{"compound": "tetragonal Ce(IO3)4", "space_group": "P42/n, No. 86", "method": "r²SCAN and r²SCAN+rVV10", "static relative permittivity": 13.5}
{"compound": "monoclinic C2H8Li2N8O8", "space_group": "C2/c, No. 15", "method": "r²SCAN+rVV10", "single-crystal elastic constant C44 [GPa]": 6.5, "single-crystal elastic constant C55 [GPa]": 25.4, "single-crystal elastic constant C66 [GPa]": 17.2, "single-crystal elastic constant C15 [GPa]": -28.3, "single-crystal elastic constant C25 [GPa]": -9.1, "single-crystal elastic constant C35 [GPa]": -3.3}
{"compound": "monoclinic PdPtBi4", "space_group": "P21/c, No. 14", "method": "r²SCAN+rVV10", "real part of the dielectric function at 633 nm": -8.6, "absorptive part ε_2 of the complex permittivity for 633 nm light": 33}
{"compound": "YNbF6", "space_group": "Pm", "method": "r2SCAN", "computed bandgap [eV]": 0.41}